Ba2TbNbO6 in I4/m by HSEsol => unit cell volume (20 atoms) 294.6 Å³
Na4HgP2 in No. 166 by DFT (PBEsol) => cell volume V (hexagonal axes) 544.9 Å³, number of atoms in the cell 21
Co3Cu5 in Fmmm by DFT (r2SCAN) => unit cell volume (32 atoms) 363.1 Å³
CeAsO in No. 129 by MACE-MPA-0 (machine-learned potential) => unit cell volume (Z = 2) 106.1 Å³
Pt3Rh in P-6m2 by PET-OMat-S (machine-learned potential) => volume of the conventional unit cell 61.07 Å³, number of formula units Z 1
Cd5Hg2Se2Te5 in No. 160 by SevenNet-l3i5+D3(BJ) (machine-learned potential) => cell volume (hexagonal axes, 42 atoms) 1390 Å³
Lu2Hf5N8 in No. 139 by DFT (r2SCAN) => unit cell volume 378.0 Å³, number of atoms in the cell 30
SnGeSTe in No. 99 by PET-OMat-S (machine-learned potential) => unit cell volume (4 atoms) 112.3 Å³
Sr2HfPt4Ga3 in No. 115 by DFT (LDA) => volume of the unit cell (Z = 1) 193.1 Å³
Au4Pb2P3Sb in No. 8 by PET-MAD-S 1.6 (machine-learned potential) => unit-cell volume 470.0 Å³, number of atoms in the cell 20
GaAl2B5N8 in Pm by DFT (r2SCAN) => unit-cell volume (Z = 1) 123.0 Å³
GaInAl2N4 in No. 10 by PET-OMAD-S (machine-learned potential) => unit cell volume 77.53 Å³, number of atoms in the cell 8, volume per atom 9.692 Å³